Computed values

Q: What does DFT-PBEsol give for GaTlF6 in R-3 (remark: doubtful)?
A: The density ρ is 5.896 g/cc.